Formula & Space group & System & Theory & Result \\
\hline
zirconium(IV) selenide & P63/mmc & - & r2SCAN+rVV10 & energy offset between the first and second valence bands 0.02 eV \\
MgScPt & I4mm & on the lattice of MgScNi & r2SCAN+rVV10 & resistivity–mean free path product in the basal plane 12.01 10⁻¹⁶ Ω m²; ρλ figure of merit for c-axis transport 9.148 10⁻¹⁶ Ω m² \\